DFT-HSE06 predicts that Ar2K3F3 (I4/mmm) has a calculated direct band gap of 7.03 eV.